Calculated properties

DFT-LDA predicts that Y5ScSe3S3 (space group No. 8) (remark: doubtful: it includes the strain energy of another functional's geometry) has a mixing energy relative to Sc2SeS and Y2SeS in the R3m structure of 17.70 meV atom⁻¹.